DFT results

We ran GGA-PBEsol on orthorhombic Co3 Fe1 Ni2 [Cmmm] and found that its unit-cell volume (12 atoms) is 126.6 Å³.
We ran MACE-MPA-0 (machine-learned potential) on tetragonal Ir4 Ni1 Ru4 [I4/mmm] and found that its unit-cell volume (18 atoms) is 251.7 Å³ and its volume per atom is 13.98 Å³.
When monoclinic Fe6 Ni5 O16 Ti1 [P2/m] is calculated with r2SCAN+U, the cell volume (Z = 1) is 291.5 Å³.
When tetragonal Hf1 S8 Zr3 [I-42m] is calculated with SevenNet-0+D3(BJ) (machine-learned potential), the unit-cell volume is 482.7 Å³ and the number of formula units Z is 2.
We ran MACE-MPA-0+D3(BJ) (machine-learned potential) on ZrTe5 [Cmcm] and found that its cell volume V (Z = 4) is 786.1 Å³.
When C7H5N3S2 [P21/c] is calculated with r2SCAN+rVV10, the unit cell volume is 789.5 Å³ and the number of formula units Z is 4.
We ran DFT-LDA on trigonal Se2 V1 [P-3m1] and found that its unit cell volume (Z = 1) is 55.49 Å³.
We ran SG4 on Ag2HgSnS3Te [Cm] and found that its unit-cell volume is 410.4 Å³ and its number of formula units Z is 2.
When monoclinic S2 Se2 Sn1 Ti1 [C2/m] is calculated with PBE+D3(BJ), the conventional cell volume (12 atoms) is 266.0 Å³ and the volume per atom is 22.16 Å³.
When Ru4GeSi3 [R3] is calculated with GGA-PBEsol, the volume of the unit cell (hexagonal axes, 24 atoms) is 316.8 Å³.
We ran r²SCAN on hexagonal B4 Cr1 Li1 [P6/mmm] and found that its cell volume V is 50.52 Å³ and its number of formula units Z is 1.
When Au5Zn [P2/m] is calculated with GGA-PBEsol, the unit cell volume (Z = 1) is 99.12 Å³.